r²SCAN gives In5Ga7 [P1] a theoretical E_gap of 0.00 eV.
a dielectric-dependent hybrid with spin–orbit coupling predicts that BaZrO3/LaInO3 on BaZrO3(001) (remark: this method failed a lab check: barrier for electrons) has a conduction-band edge of the second layer above that of the first layer of -0.236 eV.
r²SCAN gives the (100) surface of NiPt3 [P4/mmm] (ending in half a plane of NiPt over 2 Pt) an average surface stress (f_xx + f_yy)/2 (positive in tension) of 3.2 N/m.
r2SCAN with HSE06 band edges gives Ge vacancy in ilmenite-type MgGeO3 [R-3] a (3-/4-) transition level above the valence band of 4.54 eV and a (3-/4-) transition level below the conduction band of 1.40 eV.
r²SCAN predicts that MnNi4Ga [C2/m] has a bare plasma frequency ω_pl of 3.56 eV, an RMS Fermi velocity of 2.96 ×10⁵ m/s, a ρ·λ of 12.4 ×10⁻¹⁶ Ω m², a lowest plasma frequency ω_p of 2.59 eV, a max. plasma freq. of 4.13 eV and an electrical resistivity times electron mean free path (ρ·λ) for transport along the best axis of 9.39 ×10⁻¹⁶ Ω m².
r²SCAN gives K2NaInF6 [Fm-3m] a heat of formation of -3.00 eV/atom.
GGA-PBEsol predicts that SmFe2Si2 [I4/mmm] (remark: 4f moments left out) has a net magnetization of 0.00 μ_B/atom.
r2SCAN+U predicts that BaCu2V2O8 [P-1] has a 2p-projected electron count per O site in the occupied bands of 4.9 and a centre of gravity of the occupied O 2p states with respect to the top of the valence band of -2.52 eV.